Calculated properties

- BaPdCr2O8 in P-3: r2SCAN modulus of the chromium nuclear quadrupole coupling e²Qq/h 8.34 MHz, position of the highest-frequency peak in the chromium NQR spectrum 4.17 MHz